Calculated properties

non-crystalline ZnInGaO$_{x}$ (Zn:In:Ga = 50:29:21) by r²SCAN+rVV10 (remark: a learned potential made the glass) → mass density 5.90 g/cm^3
manganous sulfate (Pmn2$_{1}$) by r²SCAN+U → shear elastic modulus 35.4 GPa, modulus of elasticity in tension 91.3 GPa, ν 0.29, ρ 3.61 g/cm^3, incompressibility K 70.9 GPa, universal anisotropy index A^U 0.20 [experiment: MnSO4 (α, Cmcm): density = 3.47 g/cm³ (X-ray density, from lattice constants)]
alpha-trisilicon tetranitride (P31c), substitutional C on the N site ($\mathrm{C_{N}}$), site 2a: 0 0 0.29 by r²SCAN with HSE06 band edges → number of unpaired electrons in the +1 charge state 0.00, number of unpaired electrons in the 0 charge state 1, number of unpaired electrons in the -1 charge state 0.00
Fe$_{2}$NiSi(110) surface (F$\bar{4}$3m), terminated by Fe$_{2}$NiSi over Fe$_{2}$NiSi by r2SCAN meta-GGA → tensile surface stress τ averaged over in-plane directions 3.2 N/m
BaBiO$_{2}$Cl (Cmcm), temperature: 600 K by r2SCAN meta-GGA → median heat-carrier MFP 9.0 nm, median velocity of the phonons responsible for heat conduction 1.8 km s⁻¹, median phonon lifetime (heat-carrying modes) 5.7 ps
non-crystalline Se$_{0.44}$Ge$_{0.37}$Sb$_{0.19}$ by r²SCAN+rVV10 (remark: a learned potential made the glass; this method failed its lab check; its conductivities tend to be low) → AF thermal conductivity at 300 K 0.175 W/(m K), thermal diffusivity (300 K) 0.124 mm²/s
HfSn2S2Se4 (Cm), +0.8% uniaxial strain along [010] by HSE06+D3 → d$_{max}$ from Sn to its first coordination shell 2.733 Å, strain averaged over the two transverse directions -0.206 %
Bi2Te2O5(TeO3)2 (P21/c) by r²SCAN shifted to the HSE06 gap + SOC → 589 nm refractive index for polarization 14° off the c-axis 2.29, index of refraction at 29° to the a-axis for a wavelength of 589 nm 2.36, refractive index along the b axis at 589 nm 2.37 [experiment: Bi2Te2O5(TeO3)2 (chekhovichite, P21): refractive index = 2.5 (at 589 nm, middle principal value)]
Cu$_{3}$Au$_{3}$Zn$_{8}$ (P$\bar{1}$) by r2SCAN meta-GGA → formation energy -0.07 eV per atom
La$_{3}$AsP$_{2}$ (I4/mmm) by r²SCAN+rVV10 → reflectance dip wavelength 480 nm, dip reflectivity R$_{dip}$ 29 %
Y$_{2}$CrO$_{5}$ (Pnma) by r²SCAN+U → shear elastic modulus 71.0 GPa, modulus of elasticity in tension 183 GPa, ν 0.29, ρ 4.91 g/cm^3, incompressibility K 142 GPa, universal anisotropy index A^U 0.27
MgPb$_{3}$Se$_{3}$Te (R3m) by MACE-MPA-0 (machine-learned potential) → lowest zone-centre optic mode frequency (negative when imaginary) 29.59 1/cm
Y$_{2}$AuPd$_{3}$ (P4mm), uniaxial strain ε = +1.5% along [100] by DFT (PBEsol) → strain energy E$_{s}$ 0.802 meV per atom, longitudinal stress in uniaxial tension (+) or compression (−) 0.905 GPa
Fe$_{3}$Co$_{4}$Si (R$\bar{3}$m) by r2SCAN meta-GGA → bulk elastic modulus 207 GPa
MgBeSe$_{2}$ (I$\bar{4}$2d), substitutional Mn on the Mg site ($\mathrm{Mn_{Mg}}$), at the defect's most favorable μ limit by r²SCAN with HSE06 band edges → formation energy in the -1 charge state with the Fermi level at the valence band maximum 3.88 eV
6R-TaSe2 (R3m) by r²SCAN+rVV10 → electronic DOS at the Fermi energy 0.50 per eV per atom